SnSi2 [I4/mmm] / PET-OMat-S (machine-learned potential) / unit cell volume (6 atoms): 118.7 Å³
Ca2ZrO4 [Pbam] / SevenNet-l3i5 (machine-learned potential) / volume of the unit cell (14 atoms): 191.5 Å³
Mg5SSe4 [Immm] / MACE-MPA-0 (machine-learned potential) / cell volume V: 404.0 Å³ / number of formula units Z: 2
Sr2ZnAl6 [C2/m] / HSE06 / unit cell volume (Z = 2): 393.3 Å³
tetragonal spinel copper manganite / r²SCAN+U / unit-cell volume (Z = 4): 295.7 Å³ / volume per atom: 10.56 Å³
Y2Lu2S5O [C2] / PBE / unit cell volume: 452.5 Å³ / number of formula units Z: 2
GaMoO4 [I41md] / r²SCANh / unit cell volume: 252.0 Å³ / number of formula units Z: 4
TiPdSi [Pnma] / r²SCAN / unit-cell volume (Z = 4): 176.3 Å³
Au5Bi [P2/m] / r²SCAN / volume of the unit cell: 117.1 Å³ / number of formula units Z: 1
Y2Sc2InN5 [R3m] / SevenNet-l3i5 (machine-learned potential) / cell volume V (hexagonal axes): 395.0 Å³ / number of atoms in the cell: 30
Fe2Ni2PdAs4 [P21/m] / r²SCAN+rVV10 / unit cell volume: 260.6 Å³ / number of atoms in the cell: 18
Ba6S2I3Br [C2/m] / r²SCAN+rVV10 / cell volume: 889.0 Å³ / number of formula units Z: 2
Ba5Ga6 [P-6m2] / r²SCAN / conventional cell volume (Z = 1): 338.3 Å³
MnFe2In [Fm-3m] / HSE06 (remark: not the ground state) / cell volume (16 atoms): 256.4 Å³
Ga4As3P [P-43m] / MACE-MPA-0 (machine-learned potential) / unit-cell volume: 183.1 Å³ / number of atoms in the cell: 8 / volume per atom: 22.89 Å³
La3Ag2Au [Cmmm] / r²SCAN / cell volume V (12 atoms): 329.0 Å³ / volume per atom: 27.42 Å³